Computed values

Within HSE06 hybrid DFT, the C_N–C_N center in cubic BN [F-43m] is found to have a total magnetisation (charge state +1) of 1 μ_B, a total magnetisation (charge state 0) of 0 μ_B, a total magnetisation (charge state -1) of 1 μ_B and a total magnetisation (charge state -2) of 0 μ_B.
Within HSE06 hybrid DFT, Al on Zr's site next to La on Zr's site in monoclinic ZrO2 [P21/c] (remark: the host may rearrange around Al_Zr–La_Zr(0)) is found to have a total magnetisation (charge state 0) of 0 μ_B.
Within HSE06 hybrid DFT, the Cl_Te–P_Te center in zincblende ZnTe is found to have a total magnetisation (charge state 0) of 0 μ_B.
The Nb_Mo–Se_S center in molybdenite (MoS2) [P6_3/mmc] was studied in HSE06 hybrid DFT, where its total magnetisation (charge state -1) equals 0 μ_B.
The N_O–Ti_Hf center in hafnon (HfSiO4) was studied in HSE06 hybrid DFT (remark: N_O–Ti_Hf(+5) may not be converged; the host may rearrange around N_O–Ti_Hf(+5)), where its total magnetisation (charge state +5) equals 0 μ_B.
Within HSE06 hybrid DFT, the Al_Zr–H_i center in ordered Hf0.5Zr0.5O2 [Pc] (ordered alloy) is found to have a total magnetisation (charge state +1) of 1 μ_B, a total magnetisation (charge state 0) of 0 μ_B and a total magnetisation (charge state -2) of 0 μ_B.
Within HSE06 hybrid DFT, the Sn_In–V_O center in bixbyite In2O3 [Ia-3] is found to have a total magnetisation (charge state +3) of 0 μ_B and a total magnetisation (charge state +1) of 0 μ_B.
Within HSE06 hybrid DFT, the P_Te–V_Te center in cubic CdTe is found to have a total magnetisation (charge state +1) of 0 μ_B.